HoCo5P3 (Pnma) by r2SCAN => formation energy -0.79 eV/atom
AlFe₂Mn (P4/mmm) by r2SCAN => formation energy -0.15 eV/atom
B₃Cd₄O₁₀Y (Cm) by SCAN => formation energy -2.25 eV/atom
NaB3S5 (P1) by r²SCAN+rVV10 => formation energy -0.67 eV/atom
NZnZr₆ (P-1) by r2SCAN => formation energy -0.52 eV/atom
Co₄Fe₅ (I4/mmm) by r2SCAN => formation energy -0.15 eV/atom
Rb3TiOF5 (I4mm) by r2SCAN => formation energy -3.25 eV/atom
InRu₂Y₃ (P4/mmm) by HSE06 => formation energy -0.55 eV/atom